DFT results

crystal	functional	result
LaSb (100) [Fm-3m]/ZnO (10-10) [P6₃mc] stack	r2SCAN+rVV10	shortest distance across 2.36 Å; interface dipole -0.77 eV
GeTe (11-20) [R3m]/SiO₂ (100) [I-42d] stack	r2SCAN+rVV10	shortest distance across 1.81 Å
P63/mmc Zr2InN(0001) on Cm AlGa3N4(010) [wurtzite (11-20)]	r2SCAN+rVV10	shortest distance across 2.30 Å; interface dipole 0.74 eV
Pm (0001) [P6₃/mmc]/Bi₂Te₃ (0001) [R-3m] stack	r2SCAN+rVV10	shortest distance across 2.92 Å
AuZn (110) [Pm-3m]/LiI (100) [Fm-3m] stack	r2SCAN+rVV10	shortest distance across 3.34 Å; interface dipole 0.589 eV
Al (111) [Fm-3m]/Cs₂S₃ (010) [Cmc2₁] stack, coincidence cell 4	r2SCAN+rVV10	shortest distance across 2.38 Å; interface dipole 2.01 eV
Ca₄As₂O (001) [I4/mmm]/SiO₂ (110) [I-42d] stack	r2SCAN+rVV10	shortest distance across 2.05 Å
TaAs (001) [I4₁md]/PdS₂ (001) [Pbca] stack	r2SCAN+rVV10	shortest distance across 2.35 Å; interface dipole -0.648 eV
NbAs (001) [I4₁md]/Ag₂F (01-11) [P-3m1] stack	r2SCAN+rVV10	shortest distance across 2.14 Å
Ag (111) [Fm-3m]/Ba₂CaWO₆ (101) [I4/m] stack, coincidence cell 3	r2SCAN+rVV10	shortest distance across 2.42 Å; interface dipole 2.55 eV
I4/mmm In(101) on Cmcm YBO3(100)	r2SCAN+rVV10	shortest distance across 2.37 Å; interface dipole 1.13 eV
Fm-3m ThO2(110) on Fd-3m Si(100), fit 4	r2SCAN+rVV10	shortest distance across 1.73 Å